Simulation summary

1. hexagonal SnTi$_2$ (P6$_3$/mmc): DFT-PBE cell volume V 110.2 Å³, number of atoms in the cell 6
2. hexagonal O$_6$TeW (P6/mmm): DFT-PBEsol cell volume V 354.4 Å³, number of formula units Z 3, volume per atom 14.77 Å³
3. monoclinic Hg$_8$Mg$_8$SSe$_{31}$Zn$_{16}$ (Cm): HSEsol cell volume V 3145 Å³, number of formula units Z 2
4. double perovskite O$_6$Sr$_2$TaY: DFT-r2SCAN cell volume V 281.8 Å³, number of atoms in the cell 20
5. CsYIr4Si4 (P4/mmm): DFT-r2SCAN cell volume V 203.9 Å³, number of formula units Z 1
6. tetragonal CInLuTi$_2$ (P4/mmm): DFT-HSE06 cell volume V (5 atoms) 85.16 Å³
7. monoclinic Ca$_4$SeSr$_2$Te$_5$ (C2/m): PET-OMat-S (machine-learned potential) cell volume V (Z = 2) 801.0 Å³
8. monoclinic Mg$_2$STe$_4$Zn$_3$ (Cm): PET-MAD-S 1.6 (machine-learned potential) cell volume V 565.7 Å³, number of formula units Z 2, volume per atom 28.29 Å³
9. Sn6SSe4Te (P3m1): DFT-r2SCAN cell volume V (Z = 1) 338.0 Å³
10. Nd2BiSb (R-3m): r2SCAN+rVV10 cell volume V (hexagonal axes) 398.2 Å³, number of formula units Z 3
11. MnBi2 (I4/mcm): r2SCAN+rVV10 cell volume V (12 atoms) 296.6 Å³
12. orthorhombic Cr$_5$Mo (Cmmm): DFT-r2SCAN cell volume V (Z = 2) 160.2 Å³